DFT results

Within r2SCAN+SOC, electrons in C8H10K4O13 [C2] (remark: The electrons are so heavy that they may hop rather than move in bands, which the calculation assumes) is found to have an absolute Seebeck coefficient S(T = 300 K) at doping level N = 1e+18 cm⁻³ of -703 μV K⁻¹, an absolute Seebeck coefficient S(T = 300 K) at doping level N = 1e+19 cm⁻³ of -505 μV K⁻¹, an absolute Seebeck coefficient S(T = 300 K) at doping level N = 1e+20 cm⁻³ of -307 μV K⁻¹ and an absolute Seebeck coefficient S(T = 300 K) at doping level N = 1e+21 cm⁻³ of -113 μV K⁻¹.

Within HSE06+SOC, p-type transport in monoclinic SrSeO3 [P21/m] is found to have an absolute Seebeck coefficient S(T = 300 K) at doping level N = 1e+18 cm⁻³ of 675 μV K⁻¹, an absolute Seebeck coefficient S(T = 300 K) at doping level N = 1e+19 cm⁻³ of 477 μV K⁻¹, an absolute Seebeck coefficient S(T = 300 K) at doping level N = 1e+20 cm⁻³ of 282 μV K⁻¹ and an absolute Seebeck coefficient S(T = 300 K) at doping level N = 1e+21 cm⁻³ of 110 μV K⁻¹.

Within r2SCAN+SOC, electrons in Zr2FePdBi2 [I-42d] (remark: The undoped crystal's own electrons and holes change the coefficient by 10 μV/K or more up to 10¹⁸ per cm³ at 600 K and up to 10¹⁹ at 900 K, and the second set's often at heavier doping and lower temperature too. Those values hang on the gap, and on giving electrons and holes the same relaxation time. HSE06 gives these bands a gap of 1.00 eV) is found to have an absolute Seebeck coefficient S(T = 300 K) at doping level N = 1e+18 cm⁻³ of -547 μV K⁻¹, an absolute Seebeck coefficient S(T = 300 K) at doping level N = 1e+19 cm⁻³ of -350 μV K⁻¹, an absolute Seebeck coefficient S(T = 300 K) at doping level N = 1e+20 cm⁻³ of -171 μV K⁻¹ and an absolute Seebeck coefficient S(T = 300 K) at doping level N = 1e+21 cm⁻³ of -65 μV K⁻¹.

P-type transport in orthorhombic Ag2CdSiSe2S2 [Fmm2] was studied in r2SCAN+SOC (remark: The undoped crystal's own electrons and holes change the coefficient by 10 μV/K or more up to 10¹⁸ per cm³ at 900 K, and the second set's often at heavier doping and lower temperature too. Those values hang on the gap, and on giving electrons and holes the same relaxation time. r2SCAN usually makes a gap too narrow. HSE06 gives these bands a gap of 1.54 eV), where its absolute Seebeck coefficient S(T = 300 K) at doping level N = 1e+18 cm⁻³ equals 550 μV K⁻¹, its absolute Seebeck coefficient S(T = 300 K) at doping level N = 1e+19 cm⁻³ equals 354 μV K⁻¹, its absolute Seebeck coefficient S(T = 300 K) at doping level N = 1e+20 cm⁻³ equals 174 μV K⁻¹ and its absolute Seebeck coefficient S(T = 300 K) at doping level N = 1e+21 cm⁻³ equals 55 μV K⁻¹.

Within HSE06+SOC, p-type transport in orthorhombic InAsSe [Pnma] is found to have an absolute Seebeck coefficient S(T = 300 K) at doping level N = 1e+18 cm⁻³ of 513 μV K⁻¹, an absolute Seebeck coefficient S(T = 300 K) at doping level N = 1e+19 cm⁻³ of 319 μV K⁻¹, an absolute Seebeck coefficient S(T = 300 K) at doping level N = 1e+20 cm⁻³ of 157 μV K⁻¹ and an absolute Seebeck coefficient S(T = 300 K) at doping level N = 1e+21 cm⁻³ of 48 μV K⁻¹.

Within r2SCAN+SOC, electrons in K2Sn(OH)6 [R-3] is found to have an absolute Seebeck coefficient S(T = 300 K) at doping level N = 1e+18 cm⁻³ of -386 μV K⁻¹, an absolute Seebeck coefficient S(T = 300 K) at doping level N = 1e+19 cm⁻³ of -197 μV K⁻¹ and an absolute Seebeck coefficient S(T = 300 K) at doping level N = 1e+20 cm⁻³ of -60 μV K⁻¹.

Conduction-band electrons in monoclinic Sr2Cu2S3 [C2/m] was studied in HSE06+SOC, where its absolute Seebeck coefficient S(T = 300 K) at doping level N = 1e+18 cm⁻³ equals -469 μV K⁻¹, its absolute Seebeck coefficient S(T = 300 K) at doping level N = 1e+19 cm⁻³ equals -275 μV K⁻¹, its absolute Seebeck coefficient S(T = 300 K) at doping level N = 1e+20 cm⁻³ equals -112 μV K⁻¹ and its absolute Seebeck coefficient S(T = 300 K) at doping level N = 1e+21 cm⁻³ equals -22 μV K⁻¹.

Within r2SCAN+SOC, conduction-band electrons in tetragonal Cs2PtH4 [P42/mnm] is found to have an absolute Seebeck coefficient S(T = 300 K) at doping level N = 1e+18 cm⁻³ of -691 μV K⁻¹, an absolute Seebeck coefficient S(T = 300 K) at doping level N = 1e+19 cm⁻³ of -493 μV K⁻¹, an absolute Seebeck coefficient S(T = 300 K) at doping level N = 1e+20 cm⁻³ of -297 μV K⁻¹ and an absolute Seebeck coefficient S(T = 300 K) at doping level N = 1e+21 cm⁻³ of -117 μV K⁻¹.

Within HSE06+SOC, conduction-band electrons in orthorhombic Ag2GeO3 [Cmc21] is found to have an absolute Seebeck coefficient S(T = 300 K) at doping level N = 1e+18 cm⁻³ of -364 μV K⁻¹, an absolute Seebeck coefficient S(T = 300 K) at doping level N = 1e+19 cm⁻³ of -178 μV K⁻¹ and an absolute Seebeck coefficient S(T = 300 K) at doping level N = 1e+20 cm⁻³ of -51 μV K⁻¹.

P-type transport in wolframite-type ScNbO4 [P2/c] was studied in HSE06+SOC, where its absolute Seebeck coefficient S(T = 300 K) at doping level N = 1e+18 cm⁻³ equals 755 μV K⁻¹, its absolute Seebeck coefficient S(T = 300 K) at doping level N = 1e+19 cm⁻³ equals 556 μV K⁻¹, its absolute Seebeck coefficient S(T = 300 K) at doping level N = 1e+20 cm⁻³ equals 360 μV K⁻¹ and its absolute Seebeck coefficient S(T = 300 K) at doping level N = 1e+21 cm⁻³ equals 176 μV K⁻¹.

Within HSE06+SOC, conduction-band electrons in trigonal SrCd2As2 [P-3m1] is found to have an absolute Seebeck coefficient S(T = 300 K) at doping level N = 1e+18 cm⁻³ of -191 μV K⁻¹, an absolute Seebeck coefficient S(T = 300 K) at doping level N = 1e+19 cm⁻³ of -77 μV K⁻¹ and an absolute Seebeck coefficient S(T = 300 K) at doping level N = 1e+20 cm⁻³ of -45 μV K⁻¹.

Within HSE06+SOC, conduction-band electrons in monoclinic Cu2CdGeTe3Se [Cm] is found to have an absolute Seebeck coefficient S(T = 300 K) at doping level N = 1e+18 cm⁻³ of -322 μV K⁻¹, an absolute Seebeck coefficient S(T = 300 K) at doping level N = 1e+19 cm⁻³ of -148 μV K⁻¹ and an absolute Seebeck coefficient S(T = 300 K) at doping level N = 1e+20 cm⁻³ of -52 μV K⁻¹.

Within r2SCAN+SOC, conduction-band electrons in beta-MoO3 is found to have an absolute Seebeck coefficient S(T = 300 K) at doping level N = 1e+18 cm⁻³ of -618 μV K⁻¹, an absolute Seebeck coefficient S(T = 300 K) at doping level N = 1e+19 cm⁻³ of -421 μV K⁻¹, an absolute Seebeck coefficient S(T = 300 K) at doping level N = 1e+20 cm⁻³ of -233 μV K⁻¹ and an absolute Seebeck coefficient S(T = 300 K) at doping level N = 1e+21 cm⁻³ of -63 μV K⁻¹.

Within r2SCAN+SOC, holes in CaCu2F8 [I422] (remark: The undoped crystal's own electrons and holes change the coefficient by 10 μV/K or more up to 10¹⁸ per cm³ at 900 K, and the second set's often at heavier doping and lower temperature too. Those values hang on the gap, and on giving electrons and holes the same relaxation time. r2SCAN usually makes a gap too narrow. HSE06 gives these bands a gap of 3.84 eV; The holes are so heavy that they may hop rather than move in bands, which the calculation assumes) is found to have an absolute Seebeck coefficient S(T = 300 K) at doping level N = 1e+18 cm⁻³ of 801 μV K⁻¹, an absolute Seebeck coefficient S(T = 300 K) at doping level N = 1e+19 cm⁻³ of 603 μV K⁻¹, an absolute Seebeck coefficient S(T = 300 K) at doping level N = 1e+20 cm⁻³ of 405 μV K⁻¹ and an absolute Seebeck coefficient S(T = 300 K) at doping level N = 1e+21 cm⁻³ of 209 μV K⁻¹.

Within HSE06+SOC, p-type transport in orthorhombic Ba2SrBi2 [Cmc21] is found to have an absolute Seebeck coefficient S(T = 300 K) at doping level N = 1e+18 cm⁻³ of 443 μV K⁻¹, an absolute Seebeck coefficient S(T = 300 K) at doping level N = 1e+19 cm⁻³ of 254 μV K⁻¹, an absolute Seebeck coefficient S(T = 300 K) at doping level N = 1e+20 cm⁻³ of 95 μV K⁻¹ and an absolute Seebeck coefficient S(T = 300 K) at doping level N = 1e+21 cm⁻³ of 29 μV K⁻¹.

Within r2SCAN+SOC, p-type transport in monoclinic CsC2N5 [C2/c] (remark: The holes are so heavy that they may hop rather than move in bands, which the calculation assumes) is found to have an absolute Seebeck coefficient S(T = 300 K) at doping level N = 1e+18 cm⁻³ of 748 μV K⁻¹, an absolute Seebeck coefficient S(T = 300 K) at doping level N = 1e+19 cm⁻³ of 550 μV K⁻¹, an absolute Seebeck coefficient S(T = 300 K) at doping level N = 1e+20 cm⁻³ of 352 μV K⁻¹ and an absolute Seebeck coefficient S(T = 300 K) at doping level N = 1e+21 cm⁻³ of 152 μV K⁻¹.

Within r2SCAN+SOC, conduction-band electrons in tetragonal Y3Si6N11 [P4bm] is found to have an absolute Seebeck coefficient S(T = 300 K) at doping level N = 1e+18 cm⁻³ of -650 μV K⁻¹, an absolute Seebeck coefficient S(T = 300 K) at doping level N = 1e+19 cm⁻³ of -452 μV K⁻¹, an absolute Seebeck coefficient S(T = 300 K) at doping level N = 1e+20 cm⁻³ of -261 μV K⁻¹ and an absolute Seebeck coefficient S(T = 300 K) at doping level N = 1e+21 cm⁻³ of -95 μV K⁻¹.

Within r2SCAN+SOC, conduction-band electrons in trigonal SrPdTeO6 [P312] is found to have an absolute Seebeck coefficient S(T = 300 K) at doping level N = 1e+18 cm⁻³ of -692 μV K⁻¹, an absolute Seebeck coefficient S(T = 300 K) at doping level N = 1e+19 cm⁻³ of -494 μV K⁻¹, an absolute Seebeck coefficient S(T = 300 K) at doping level N = 1e+20 cm⁻³ of -300 μV K⁻¹ and an absolute Seebeck coefficient S(T = 300 K) at doping level N = 1e+21 cm⁻³ of -130 μV K⁻¹.

Conduction-band electrons in trigonal Cu2MgS2 [P-3m1] was studied in HSE06+SOC, where its absolute Seebeck coefficient S(T = 300 K) at doping level N = 1e+18 cm⁻³ equals -286 μV K⁻¹, its absolute Seebeck coefficient S(T = 300 K) at doping level N = 1e+19 cm⁻³ equals -116 μV K⁻¹ and its absolute Seebeck coefficient S(T = 300 K) at doping level N = 1e+20 cm⁻³ equals -30 μV K⁻¹.

Within r2SCAN+SOC, p-type transport in orthorhombic BiO(NO3) [Aem2] (remark: The holes are so heavy that they may hop rather than move in bands, which the calculation assumes) is found to have an absolute Seebeck coefficient S(T = 300 K) at doping level N = 1e+18 cm⁻³ of 796 μV K⁻¹, an absolute Seebeck coefficient S(T = 300 K) at doping level N = 1e+19 cm⁻³ of 597 μV K⁻¹, an absolute Seebeck coefficient S(T = 300 K) at doping level N = 1e+20 cm⁻³ of 399 μV K⁻¹ and an absolute Seebeck coefficient S(T = 300 K) at doping level N = 1e+21 cm⁻³ of 200 μV K⁻¹.

P-type transport in tetragonal CaSn4Te5 [I4/mmm] was studied in HSE06+SOC, where its absolute Seebeck coefficient S(T = 300 K) at doping level N = 1e+18 cm⁻³ equals 286 μV K⁻¹, its absolute Seebeck coefficient S(T = 300 K) at doping level N = 1e+19 cm⁻³ equals 126 μV K⁻¹ and its absolute Seebeck coefficient S(T = 300 K) at doping level N = 1e+20 cm⁻³ equals 68 μV K⁻¹.

P-type transport in monoclinic Li2ZrF6 [C2/c] was studied in HSE06+SOC (remark: The holes are so heavy that they may hop rather than move in bands, which the calculation assumes), where its absolute Seebeck coefficient S(T = 300 K) at doping level N = 1e+18 cm⁻³ equals 749 μV K⁻¹, its absolute Seebeck coefficient S(T = 300 K) at doping level N = 1e+19 cm⁻³ equals 551 μV K⁻¹, its absolute Seebeck coefficient S(T = 300 K) at doping level N = 1e+20 cm⁻³ equals 353 μV K⁻¹ and its absolute Seebeck coefficient S(T = 300 K) at doping level N = 1e+21 cm⁻³ equals 162 μV K⁻¹.

P-type transport in trigonal BaBiNbO6 [P-31c] was studied in r2SCAN+SOC (remark: The holes are so heavy that they may hop rather than move in bands, which the calculation assumes), where its absolute Seebeck coefficient S(T = 300 K) at doping level N = 1e+18 cm⁻³ equals 811 μV K⁻¹, its absolute Seebeck coefficient S(T = 300 K) at doping level N = 1e+19 cm⁻³ equals 612 μV K⁻¹, its absolute Seebeck coefficient S(T = 300 K) at doping level N = 1e+20 cm⁻³ equals 415 μV K⁻¹ and its absolute Seebeck coefficient S(T = 300 K) at doping level N = 1e+21 cm⁻³ equals 226 μV K⁻¹.

Within HSE06+SOC, p-type transport in monoclinic Ag2HgSiSe3S [Cm] is found to have an absolute Seebeck coefficient S(T = 300 K) at doping level N = 1e+18 cm⁻³ of 509 μV K⁻¹, an absolute Seebeck coefficient S(T = 300 K) at doping level N = 1e+19 cm⁻³ of 316 μV K⁻¹, an absolute Seebeck coefficient S(T = 300 K) at doping level N = 1e+20 cm⁻³ of 154 μV K⁻¹ and an absolute Seebeck coefficient S(T = 300 K) at doping level N = 1e+21 cm⁻³ of 53 μV K⁻¹.

Electrons in GeP7 [P21/c] was studied in HSE06+SOC, where its absolute Seebeck coefficient S(T = 300 K) at doping level N = 1e+18 cm⁻³ equals -558 μV K⁻¹, its absolute Seebeck coefficient S(T = 300 K) at doping level N = 1e+19 cm⁻³ equals -360 μV K⁻¹, its absolute Seebeck coefficient S(T = 300 K) at doping level N = 1e+20 cm⁻³ equals -173 μV K⁻¹ and its absolute Seebeck coefficient S(T = 300 K) at doping level N = 1e+21 cm⁻³ equals -54 μV K⁻¹.

Within r2SCAN+SOC, p-type transport in orthorhombic CaGaO(BO3) [Ccc2] (remark: The holes are so heavy that they may hop rather than move in bands, which the calculation assumes) is found to have an absolute Seebeck coefficient S(T = 300 K) at doping level N = 1e+18 cm⁻³ of 825 μV K⁻¹, an absolute Seebeck coefficient S(T = 300 K) at doping level N = 1e+19 cm⁻³ of 627 μV K⁻¹, an absolute Seebeck coefficient S(T = 300 K) at doping level N = 1e+20 cm⁻³ of 428 μV K⁻¹ and an absolute Seebeck coefficient S(T = 300 K) at doping level N = 1e+21 cm⁻³ of 229 μV K⁻¹.

Electrons in Hf2O(PO4)2 [Cmce] was studied in HSE06+SOC, where its absolute Seebeck coefficient S(T = 300 K) at doping level N = 1e+18 cm⁻³ equals -685 μV K⁻¹, its absolute Seebeck coefficient S(T = 300 K) at doping level N = 1e+19 cm⁻³ equals -487 μV K⁻¹, its absolute Seebeck coefficient S(T = 300 K) at doping level N = 1e+20 cm⁻³ equals -289 μV K⁻¹ and its absolute Seebeck coefficient S(T = 300 K) at doping level N = 1e+21 cm⁻³ equals -99 μV K⁻¹.

Within r2SCAN+SOC, p-type transport in monoclinic LiBa2B5O10 [P21/m] (remark: The holes are so heavy that they may hop rather than move in bands, which the calculation assumes) is found to have an absolute Seebeck coefficient S(T = 300 K) at doping level N = 1e+18 cm⁻³ of 700 μV K⁻¹, an absolute Seebeck coefficient S(T = 300 K) at doping level N = 1e+19 cm⁻³ of 502 μV K⁻¹, an absolute Seebeck coefficient S(T = 300 K) at doping level N = 1e+20 cm⁻³ of 305 μV K⁻¹ and an absolute Seebeck coefficient S(T = 300 K) at doping level N = 1e+21 cm⁻³ of 118 μV K⁻¹.

Holes in Ag2InGaTe4 [I-42m] was studied in HSE06+SOC, where its absolute Seebeck coefficient S(T = 300 K) at doping level N = 1e+18 cm⁻³ equals 342 μV K⁻¹, its absolute Seebeck coefficient S(T = 300 K) at doping level N = 1e+19 cm⁻³ equals 187 μV K⁻¹, its absolute Seebeck coefficient S(T = 300 K) at doping level N = 1e+20 cm⁻³ equals 93 μV K⁻¹ and its absolute Seebeck coefficient S(T = 300 K) at doping level N = 1e+21 cm⁻³ equals 32 μV K⁻¹.

Conduction-band electrons in cubic DyNiSb [F-43m] was studied in DFT-HSE06, where its absolute Seebeck coefficient S(T = 300 K) at doping level N = 1e+18 cm⁻³ equals -581 μV K⁻¹, its absolute Seebeck coefficient S(T = 300 K) at doping level N = 1e+19 cm⁻³ equals -383 μV K⁻¹, its absolute Seebeck coefficient S(T = 300 K) at doping level N = 1e+20 cm⁻³ equals -190 μV K⁻¹ and its absolute Seebeck coefficient S(T = 300 K) at doping level N = 1e+21 cm⁻³ equals -48 μV K⁻¹.

Within HSE06+SOC, electrons in Cu2SnSeS2 [Cmc21] is found to have an absolute Seebeck coefficient S(T = 300 K) at doping level N = 1e+18 cm⁻³ of -222 μV K⁻¹, an absolute Seebeck coefficient S(T = 300 K) at doping level N = 1e+19 cm⁻³ of -77 μV K⁻¹ and an absolute Seebeck coefficient S(T = 300 K) at doping level N = 1e+20 cm⁻³ of -37 μV K⁻¹.